## tetragonal Sn4BiS5 in #79
r²SCAN+rVV10 results
DOS(EF) (with SOC): 0.23 per eV per atom

## tetragonal Al4Au8La in #139
DFT (r2SCAN) results
DOS(EF) (with SOC): 0.37 per eV per atom

## LaCoIn2Bi in P4/mmm
r²SCAN+rVV10 results
DOS(EF) (with SOC): 0.76 per eV per atom

## Ta2Te3Se in P-6m2
r²SCAN+rVV10 results
DOS(EF) (with SOC): 0.63 per eV per atom

## Na3SnAs3 in Cm
r²SCAN+rVV10 results
DOS(EF) (with SOC): 0.06 per eV per atom

## tetragonal Ir4Rh4Fe in #139
DFT (r2SCAN) results
DOS(EF) (with SOC): 1.02 per eV per atom
cohesive energy with SOC: 5.75 eV atom⁻¹

## CrV2Te6 in C2/m
r²SCAN+rVV10 results
DOS(EF) (with SOC): 0.42 per eV per atom

## rhombohedral GaPt6Ca2B in #166
DFT (r2SCAN) results
DOS(EF) (with SOC): 0.40 per eV per atom

## rhombohedral Os3NiY2 in #166
DFT (r2SCAN) results
DOS(EF) (with SOC): 0.48 per eV per atom
cohesive energy with SOC: 6.39 eV atom⁻¹

## orthorhombic Zn5AuCu in #74
DFT (r2SCAN) results
DOS(EF) (with SOC): 0.22 per eV per atom

## CoIr2Al3 in P4/mmm
DFT (r2SCAN) results
DOS(EF) (with SOC): 0.16 per eV per atom
cohesive energy with SOC: 5.56 eV atom⁻¹

## BaPdCuSn2 in I-4m2
DFT (r2SCAN) results
DOS(EF) (with SOC): 0.52 per eV per atom

## LaPaTe4 in P21/m
r²SCAN+rVV10 results
DOS(EF) (with SOC): 0.35 per eV per atom

## trigonal Sn3P2Se6 in #147
r²SCAN+rVV10 results
DOS(EF) (with SOC): 0.013 per eV per atom

## trigonal SnAg2La2Si in #156
DFT (r2SCAN) results
DOS(EF) (with SOC): 0.11 per eV per atom

## Ba2PdPt4In3 in P-4m2
DFT (r2SCAN) results
DOS(EF) (with SOC): 0.48 per eV per atom

## orthorhombic Zn3PtZr4 in #25
DFT (r2SCAN) results
DOS(EF) (with SOC): 0.74 per eV per atom
cohesive energy with SOC: 4.47 eV atom⁻¹

## tetragonal AuPd5Si in #123
DFT (r2SCAN) results
DOS(EF) (with SOC): 0.35 per eV per atom

## trigonal Ru3WSc2 in #164
DFT (r2SCAN) results
DOS(EF) (with SOC): 0.22 per eV per atom
cohesive energy with SOC: 6.13 eV atom⁻¹

## tetragonal Pd14NbSb in #123
DFT (r2SCAN) results
DOS(EF) (with SOC): 0.78 per eV per atom

## Sr3TiTaO7 in Imm2
r²SCAN+U results
DOS(EF) (with SOC): 0.11 per eV per atom

## BaMg3Sn2 in C2/m
DFT (r2SCAN) results
DOS(EF) (with SOC): 0.24 per eV per atom

## tetragonal ZnRu2Ta in #123
DFT (r2SCAN) results
DOS(EF) (with SOC): 0.60 per eV per atom
cohesive energy with SOC: 5.65 eV atom⁻¹

## tetragonal Ga2Pt9Ta in #123
DFT (r2SCAN) results
DOS(EF) (with SOC): 0.39 per eV per atom